{"formula": "hcp palladium", "sg": "No. 194", "xc": "LDA", "volume of the conventional unit cell (2 atoms) [Å³]": 28.49}
{"formula": "Cu2ScGaS4", "sg": "No. 82", "xc": "r²SCAN", "volume of the conventional unit cell (16 atoms) [Å³]": 315.5, "volume per atom [Å³]": 19.72}
{"formula": "Cu3In", "sg": "No. 139", "xc": "HSE12", "volume of the conventional unit cell (Z = 2) [Å³]": 114.3}
{"formula": "La2Pt3Si5", "sg": "Ibam", "xc": "r²SCAN", "volume of the conventional unit cell [Å³]": 723.2, "number of formula units Z": 4, "volume per atom [Å³]": 18.08}
{"formula": "CsBi4F13", "sg": "No. 82", "xc": "r²SCAN", "volume of the conventional unit cell (Z = 2) [Å³]": 566.3}
{"formula": "Ba3Ir(CN)3", "sg": "No. 176", "xc": "r2SCAN+rVV10", "volume of the conventional unit cell (Z = 2) [Å³]": 425.0}
{"formula": "sodium lithium sulfate (NaLiSO4)", "sg": "No. 173", "xc": "r²SCAN", "volume of the conventional unit cell (Z = 2) [Å³]": 178.9, "volume per atom [Å³]": 12.78}
{"formula": "NbHf2SiC4", "sg": "No. 156", "xc": "r2SCAN+D3(BJ)", "volume of the conventional unit cell [Å³]": 111.3, "number of atoms in the cell": 8}
{"formula": "TaV3Ir2Co4", "sg": "No. 38", "xc": "PET-OMat-S (machine-learned potential)", "volume of the conventional unit cell (Z = 2) [Å³]": 256.5}
{"formula": "La23RuO24(O2)12", "sg": "No. 6", "xc": "r²SCAN", "volume of the conventional unit cell [Å³]": 1115, "number of atoms in the cell": 72}
{"formula": "NaOsF6", "sg": "No. 166", "xc": "HSE12", "volume of the conventional unit cell (hexagonal axes) [Å³]": 342.3, "number of formula units Z": 3}
{"formula": "InAlAsSb", "sg": "No. 160", "xc": "r²SCAN", "volume of the conventional unit cell (hexagonal axes) [Å³]": 693.7, "number of atoms in the cell": 24, "volume per atom [Å³]": 28.90}
{"formula": "TeOF2", "sg": "No. 4", "xc": "r²SCAN", "volume of the conventional unit cell (16 atoms) [Å³]": 245.6, "volume per atom [Å³]": 15.35}
{"formula": "Ta3Ru3Ga2", "sg": "R3m", "xc": "HSE06", "volume of the conventional unit cell (hexagonal axes) [Å³]": 363.9, "number of formula units Z": 3}
{"formula": "indium(II) sulfide (InS)", "sg": "No. 12", "xc": "r2SCAN+D3(BJ)", "volume of the conventional unit cell [Å³]": 212.1, "number of formula units Z": 4}
{"formula": "Sc2In2Al3N7", "sg": "Cm", "xc": "PET-MAD-S 1.6+D3(BJ) (machine-learned potential)", "volume of the conventional unit cell (Z = 2) [Å³]": 289.2}
{"formula": "CoSeS", "sg": "P3m1", "xc": "LDA", "volume of the conventional unit cell (Z = 1) [Å³]": 45.66, "volume per atom [Å³]": 15.22}
{"formula": "NiMo3Al2B4", "sg": "Cm", "xc": "SOGGA", "volume of the conventional unit cell (Z = 2) [Å³]": 212.5}
{"formula": "Mn4NiBi4", "sg": "No. 124", "xc": "r²SCAN", "volume of the conventional unit cell [Å³]": 496.3, "number of atoms in the cell": 18}
{"formula": "La2In2SeS5", "sg": "No. 8", "xc": "PET-OMat-S+D3(BJ) (machine-learned potential)", "volume of the conventional unit cell [Å³]": 539.8, "number of atoms in the cell": 20}
{"formula": "tetragonal strontium tungsten oxide", "xc": "r2SCAN+rVV10", "volume of the conventional unit cell (Z = 4) [Å³]": 345.8}
{"formula": "marinite Li2FeS2O8", "xc": "PBE+U", "volume of the conventional unit cell [Å³]": 320.1, "number of atoms in the cell": 26}
{"formula": "Co3InN", "sg": "Pm-3m", "xc": "HSE06", "remark": "doubtful", "volume of the conventional unit cell [Å³]": 55.38, "number of atoms in the cell": 5}
{"formula": "Mg3La4Y", "sg": "No. 123", "xc": "GGA-PBEsol", "volume of the conventional unit cell [Å³]": 246.4, "number of atoms in the cell": 8}